Calculated properties

We ran Ziman's formula (on r2SCAN's electron-phonon coupling, with PBEsol's spin-orbit correction) on Ti<sub>2</sub>MoPb in P4/mmm, tetragonal and found that its rise of the phonon-limited resistivity with temperature at 300 K in r2SCAN, with any correction for spin-orbit coupling is 0.374 % per K.